According to HSE06+D3, C8H7ClO2Ru [P-1] has a longest distance from C to its first shell of neighbours of 1.483 Å.
At the r2SCAN+D3(BJ) level, C2H6Br5SeTa [Cmc2_1, #36] (at 2 GPa) shows a longest distance from C to its first shell of neighbours of 1.087 Å and a change in volume of -11.52 %.
At the HSE06+D3 level, CIF3 [Cmc21] (-1.5% biaxial strain in the (010) plane) shows a longest distance from C to its first shell of neighbours of 1.335 Å and a strain normal to the (010) plane of 0.238 %.